First-principles data

crystal; space group; method; λe-ph; mean free path of electrons at 300 K [nm]
platinum digermanide (PtGe₂); No. 58; PBEsol; 0.408; 7.603
Ti₃Mo₅; No. 65; r²SCAN; 0.941; 2.794